HgTiHf (space group P4/nmm) (constrained to the HfTiAg lattice) was studied in PET-OMAD-S (machine-learned potential), where its lowest Γ-point phonon frequency excluding acoustic modes (imaginary reported as negative) equals 68.58 cm^-1.
The point defect N_O in calcite-type ZnCO3 was studied in r2SCAN with HSE06 band edges, where its ε(0/+1) − Ev equals 0.49 eV, its donor ionization energy (0/+1) equals 5.34 eV, its acceptor ionization energy (-1/0) equals 2.48 eV and its Ec − ε(-1/0) equals 3.34 eV.
C11H10Cu2I2N2S (space group P-1) was studied in r2SCAN+rVV10 with HSE06 band edges, where its depth of the n-type pinning level below EC equals 0.86 eV.
Al2Rh2NiCoTi2 (space group P-4m2) was studied in r2SCAN meta-GGA, where its volume per atom equals 13.3 Å³ per atom.
Within r2SCAN meta-GGA, CuRhSr3 (space group P21/m) is found to have a modulus of rigidity of 12.6 GPa, a modulus of elasticity in tension of 32.1 GPa, a negative ratio of transverse to axial strain of 0.28, a ρ of 4.48 g/cm^3, a modulus of hydrostatic compression of 21.7 GPa and a universal anisotropy index A^U of 3.2.
Within r2SCAN meta-GGA, LaCuF5 (space group C2/c) is found to have an energy above the convex hull of 106 meV/atom, an E_coh of 5.00 eV atom⁻¹ and a ρ of 4.37 g/cm^3.
Within r2SCAN meta-GGA, Zr2(AsO4)2(SO4) (space group Cc) is found to have a Zr 4d PDOS per atom integrated over occupied states of 1.7, an occupied Zr 4d band center relative to the valence band maximum of -3.42 eV, an As 4s PDOS per atom integrated over occupied states of 0.5, an occupied As 4s band center relative to the valence band maximum of -8.18 eV, an As 4p PDOS per atom integrated over occupied states of 1.1 and an occupied As 4p band center relative to the valence band maximum of -4.48 eV.
AlRhMnNb (space group F-43m) was studied in HSE06 hybrid DFT, where its bulk modulus equals 227 GPa.
Within r2SCAN with HSE06 band edges, a Sc5Si3/Si(110) Schottky contact is found to have an Ec − EF at the interface of 0.206 eV and an EF − Ev at the interface of 0.913 eV.
RhRuFeGe (space group F-43m) was studied in DFT (PBEsol), where its DOS within ~0.2 eV of EF equals 0.817 states/eV per atom, its average vF equals 2.006 10⁵ m/s, its electron spin polarization in an energy window around EF equals -72.16 % and its maximum local spin moment equals 3.060 μB.
Within r2SCAN meta-GGA, the (010) surface of ZnBe2Te3 (space group Cc) is found to have a surface ionization potential (IP) of 5.44 eV.
Within r2SCAN+rVV10 shifted to the HSE06 gap, PmLa2K3Te6 (space group C2/m) (remark: 4f levels left out) is found to have a calculated absorption edge offset above Eg of 0.63 eV, a direct absorption edge (α = 10 μm⁻¹) of 2.85 eV, a direct contribution to the absorption coefficient at 589 nm of 0.00 per μm and a η_max of an ideal 0.5 μm thick solar cell (direct transitions only) of 6.3 %.
Bi2SnBa2 (space group Immm) was studied in r2SCAN+D3(BJ), where its DOS within ~0.2 eV of EF equals 0.438 states/eV per atom.
Within r2SCAN + spin-orbit coupling, beta-BiAgSe2 (remark: The undoped crystal's own electrons and holes change the coefficient by 10 μV/K or more up to 10¹⁸ per cm³ at 300 K, up to 10¹⁹ at 600 K and up to 10²⁰ at 900 K, and the second set's often at heavier doping and lower temperature too. Those values hang on the gap, and on giving electrons and holes the same relaxation time. r2SCAN usually makes a gap too narrow. HSE06 gives these bands a gap of 0.38 eV) is found to have a relaxation-time-normalized electrical conductivity of the undoped crystal parallel to the a axis at 300 K of 0.045 ×10¹⁸ per Ω m s, a relaxation-time-normalized electrical conductivity of the undoped crystal parallel to the a axis at 600 K of 1.4 ×10¹⁸ per Ω m s, a relaxation-time-normalized electrical conductivity of the undoped crystal parallel to the a axis at 900 K of 5.7 ×10¹⁸ per Ω m s, an undoped electrical conductivity over relaxation time along the c axis at 300 K of 0.023 ×10¹⁸ per Ω m s, an undoped electrical conductivity over relaxation time along the c axis at 600 K of 0.69 ×10¹⁸ per Ω m s and an undoped electrical conductivity over relaxation time along the c axis at 900 K of 3.1 ×10¹⁸ per Ω m s.
Cm2SiI2 (space group P-3m1) was studied in r2SCAN+rVV10, where its ratio of absorption cross-section to particle volume for a small sphere suspended in water at wavelengths of 400 to 700 nm equals 11 μm²/μm³ and its ratio of absorption cross-section to particle volume for a small sphere suspended in water at wavelengths of 700 to 1350 nm equals 7.4 μm²/μm³.
KAgNpTe3 (space group Cmcm) was studied in r2SCAN+rVV10, where its spacing between the uppermost valence band and the next one of like spin equals 0.00 eV.
Within r2SCAN+rVV10, SnLa3N2 (space group Pmmn) is found to have an imaginary dielectric function ε2 (interband only) at 3 eV of 10 and an imaginary dielectric function ε2 (interband only) at 5 eV of 8.0.
Al5Ir4W (space group P4/mmm) was studied in MACE-MPA-0 (machine-learned potential), where its lowest Γ-point phonon frequency excluding acoustic modes (imaginary reported as negative) equals 58.28 cm^-1.
Zn5Cu2 (space group C2/c) was studied in r2SCAN meta-GGA, where its hyperbolic bandwidth equals 0.00 eV and its mean interband ε″ (800–2500 nm) equals 9.3.
Pb (space group I4/mmm) was studied in r2SCAN meta-GGA, where its single-crystal elastic constant C33 equals 51.12 GPa, its single-crystal elastic constant C44 equals 17.29 GPa, its ν_VRH equals 0.391, its polycrystalline P-wave velocity equals 2.299 km/s, its aggregate shear-wave velocity VS equals 0.974 km/s and its Debye characteristic temperature from elastic data equals 104.2 K. Measurements on Pb (Fm-3m) find a Poisson's ratio of 0.441 (291 K), a longitudinal speed of sound of 2.07 km/s, a transverse speed of sound of 0.7 km/s (isotropic) and a Debye temperature of 105 K (0 K, from elastic constants).
In5P2As2Sb (space group Cm) (under uniaxial strain of -0.8% in the [100] direction) was studied in DFT (PBEsol), where its lowest Γ-point phonon frequency excluding acoustic modes (imaginary reported as negative) equals 38.17 cm^-1.
Within DFT (PBEsol), CrV4Ti (space group F-43m) (constrained to the TiV4W lattice) is found to have an average nearest-neighbor distance ⟨dNN⟩ of 2.595 Å and an average Cr-site bond length (16 nearest neighbors) of 2.914 Å.
AlCu4Sc (space group F-43m) was studied in r2SCAN meta-GGA, where its mean interband ε″ (800–2500 nm) equals 59.
cubic Bi2Sn2O7(110)/cubic LaAlO3(110) was studied in r2SCAN+rVV10, where its work of separation W_sep equals 1.25 J m⁻², its minimum atom–atom distance between film and substrate equals 1.87 Å and its interfacial dipole equals -0.89 eV.
Zn2CdMgS4 (space group I-42m) was studied in r2SCAN meta-GGA, where its volume per atom equals 21.7 Å³ per atom.
Within r2SCAN meta-GGA, Zr4HfScGe4 (space group P4/m) is found to have a plasma energy ħω_p of 2.59 eV, an rms band velocity at the Fermi level of 2.79 ×10⁵ m/s, a product of resistivity and mean free path of 21.6 ×10⁻¹⁶ Ω m², a lowest free-carrier plasma energy of 2.31 eV, a max. plasma freq. of 3.06 eV and a product of bulk resistivity and mean free path (ρ0λ) along the optimal axis of 15.7 ×10⁻¹⁶ Ω m².
Y3AsSe2 (space group P-3m1) was studied in r2SCAN meta-GGA, where its mean Y Bader volume equals 16.0 Å^3, its mean As Bader volume equals 32.9 Å^3 and its mean Se Bader volume equals 32.2 Å^3.
PbAgLiK2O4 (space group Cm) was studied in DFT-LDA (remark: doubtful: the gap is so narrow that the bands may be crossed or inverted), where its calculated energy band gap equals 0.14 eV.
Within DFT (PBEsol), Pb5SSeTe3 (space group R3m) (remark: without LO-TO splitting) is found to have a highest-frequency Γ mode without LO–TO splitting of 209 cm^-1.
Within r2SCAN+U shifted to the HSE06 gap, perovskite VCdO3 (space group Pnma) is found to have a calculated absorption edge offset above Eg of 0.07 eV, a direct absorption edge (α = 10 μm⁻¹) of 2.71 eV, a direct contribution to the absorption coefficient at 589 nm of 5.3 per μm and a η_max of an ideal 0.5 μm thick solar cell (direct transitions only) of 22.6 %.
Within r2SCAN + spin-orbit coupling, holes in CuRhSnS4 (space group Imma) (remark: The undoped crystal's own electrons and holes change the coefficient by 10 μV/K or more up to 10¹⁸ per cm³ at 600 K and up to 10¹⁹ at 900 K, and the second set's often at heavier doping and lower temperature too. Those values, of which some even have their sign reversed, hang on the gap, and on giving electrons and holes the same relaxation time. r2SCAN usually makes a gap too narrow. HSE06 gives these bands a gap of 1.55 eV) is found to have a S at carrier concentration 1e+18 cm⁻³ and T = 900 K of -224 μV/K, a S at carrier concentration 1e+19 cm⁻³ and T = 900 K of 447 μV/K, a S at carrier concentration 1e+20 cm⁻³ and T = 900 K of 378 μV/K and a S at carrier concentration 1e+21 cm⁻³ and T = 900 K of 199 μV/K.
Within r2SCAN+D4, GaAu2LuS4 (space group I-4) is found to have a calculated direct gap Eg,dir of 1.224 eV.